Task: estimate the r2SCAN result for TbNiC2 [Amm2, orthorhombic] (remark: 4f moments left out).
Answer: magnetic moment 0.00 μB per formula unit

Q: What does r²SCAN+rVV10 give for ScNiSi [Pnma]?
A: The magnetic moment is 0.00 μB per formula unit.

Task: estimate the r²SCAN+U result for FeF3 [I4_1/amd, tetragonal].
Answer: magnetic moment 0.00 μB per formula unit

Q: What does r2SCAN give for K8VO6 [Cmc2_1, orthorhombic] (remark: another spin order may be lower)?
A: The magnetic moment is 1.01 μB per formula unit.

Task: estimate the r²SCAN+rVV10 result for Li6CdCl8 [Fm-3m, cubic].
Answer: magnetic moment 0.00 μB per formula unit

Q: What does r2SCAN give for Mg3CoPd2Sn3 [P-62m, hexagonal]?
A: The magnetic moment is 0.00 μB per formula unit.

Q: What does HSE06 give for PbCrF4 [C2/m, monoclinic] (remark: another spin order may be lower)?
A: The magnetic moment is 4.00 μB per formula unit.

Q: What does r2SCAN give for La7Au3 [P6_3mc, hexagonal] (remark: the magnetic order is undecided)?
A: The magnetic moment is 0.67 μB per formula unit.

Task: estimate the SCAN result for CuAlCr4S8 [F-43m, cubic] (remark: other calculations of this phase find no net moment).
Answer: magnetic moment 12.00 μB per formula unit

Task: estimate the HSE06 result for MnF3 [P6/m, hexagonal].
Answer: magnetic moment 4.0 μB per formula unit

Task: estimate the WC result for Gd3Ni3Al2Ga [Amm2, orthorhombic] (remark: another spin order may be lower).
Answer: magnetic moment 21.37 μB per formula unit

Q: What does r2SCAN give for Zr6Nb6C11 [C2/m, monoclinic]?
A: The magnetic moment is 0.00 μB per formula unit.

Q: What does r2SCAN give for Zr2TlN MAX phase?
A: The magnetic moment is 0.00 μB per formula unit.

Task: estimate the r²SCAN+U+rVV10 result for TiV(PO4)3 [R-3, rhombohedral].
Answer: magnetic moment 0.00 μB per formula unit

Q: What does r2SCAN give for Pd5CdAs [P4/mmm, tetragonal]?
A: The magnetic moment is 0.00 μB per formula unit.

Q: What does PBE give for Y2GeI2 [P-3m1, trigonal]?
A: The magnetic moment is 0.00 μB per formula unit.

Q: What does r2SCAN give for Co8Rh2Pt [C2/m]?
A: The magnetic moment is 17.78 μB per formula unit.

Q: What does r²SCAN+U+rVV10 give for Ag2VO(SO4)2 [Cc] (remark: the magnetic order is undecided)?
A: The magnetic moment is 1.00 μB per formula unit.

Task: estimate the r2SCAN result for Li2MgBr4 [Cmmm, orthorhombic].
Answer: magnetic moment 0.00 μB per formula unit

Task: estimate the r²SCAN+rVV10 result for CeNpBr6 [C2/m, monoclinic].
Answer: magnetic moment 0.00 μB per formula unit

Q: What does HSEsol give for Re2GaAlSi2 [P4mm, tetragonal]?
A: The magnetic moment is 0.00 μB per formula unit.

Task: estimate the r²SCANh result for HfZr2N4 [Pnma, orthorhombic].
Answer: magnetic moment 0.00 μB per formula unit

Task: estimate the r2SCAN result for HfIrH3 [Cmcm, orthorhombic].
Answer: magnetic moment 0.00 μB per formula unit

Q: What does r2SCAN give for Cs4Ba4Ni11Cu5SiAs15 [P1, triclinic]?
A: The magnetic moment is 0.00 μB per formula unit.

Task: estimate the r²SCAN-L result for L21 TiCo2Al.
Answer: magnetic moment 1.0 μB per formula unit

Q: What does r²SCAN+rVV10 give for CrSe2 [P-3m1, trigonal]?
A: The magnetic moment is 2.3 μB per formula unit.

Task: estimate the r2SCAN result for TiNiPt5 [P4/mmm, tetragonal] (remark: another spin order may be lower).
Answer: magnetic moment 2.54 μB per formula unit

Task: estimate the r2SCAN result for MnRuSn [Pnma].
Answer: magnetic moment 0.00 μB per formula unit

Q: What does r2SCAN give for CaBi2S4 [R-3m, rhombohedral]?
A: The magnetic moment is 0.00 μB per formula unit.

Task: estimate the r2SCAN result for La3Zn3Ga2 [Cmcm, orthorhombic].
Answer: magnetic moment 0.00 μB per formula unit

Q: What does PBE give for RbGdTiO4 [P4/nmm]?
A: The magnetic moment is 0.00 μB per formula unit.

Q: What does PBE give for CuCo2Ni3 [C2/m, monoclinic] (remark: another spin order may be lower)?
A: The magnetic moment is 5.01 μB per formula unit.